Simulation summary

crystal	space group	theory	formation energy [eV per atom]
Te2 Th1	P-3m1	r2SCAN+rVV10	-1.34
CsNiF4	P-62m	r2SCAN+U	-2.34
B1 Ga1 H6	Cmcm	r2SCAN+D4	0.06
Ge3 W2	I4/mmm	PET-OMAD-S (machine-learned potential)	0.13
C3 Na1 Sn1	P-3m1	r2SCAN+rVV10	-0.06
Br2 H1 Lu1 O1	P-1	r2SCAN+D4	-2.11
Ba2H3(BH4)	P3m1	r²SCAN	-0.57
Cs2 Po4 Ta1 Tl1	I-42m	r2SCAN+rVV10	-0.56
Ca3 Ge2 Mn3 Sn1	P-62m	r²SCAN	-0.51
Au2 La1	I4/mmm	r2SCAN+rVV10	-0.81
Ca1 Cu1 Fe1 Na1 O4	Pmmm	r2SCAN+U	-1.78
B4 Ca1 V1	P6/mmm	GGA-PBEsol	-0.53
Ge2 Sb2 Se2 Te3	Cm	LDA	-0.11
KGa2I3Br4	P-1	r2SCAN+rVV10	-1.01
HfTiNiRh5	P4/mmm	GGA-PBEsol	-0.67
Ca1 Cd1 Pt2 Sr1	Imm2	SevenNet-0 (machine-learned potential)	-0.78
Ba1 N1 Nb1 O2	Ima2	HSE	-2.33
Ca2 N5 P1 W1	P4/nmm	r²SCAN	-1.00
Sc3Co2Si3	Cmcm	r²SCAN	-0.80
Na1 O8 Re2 Tl1	I-4	r²SCAN	-1.80
Bi1 K1 Tl2	Fm-3m	r²SCAN	-0.25
C4 Cs1 Pd2 Rb3	Cm	PET-OMAD-S (machine-learned potential)	0.08
Na4 Pd3	P6/mmm	r²SCAN	-0.10
H5 La2	P6<sub>3</sub>/mmc	r2SCAN+rVV10	-0.69